Computed values

Task: estimate the HSE result for FeKCl3 in Pnma.
Answer: mean altermagnetic splitting in HSE06 0.001 eV

Task: estimate the r²SCAN result for ilmenite SnCdO3 in R-3.
Answer: volume 13.0 Å³ per atom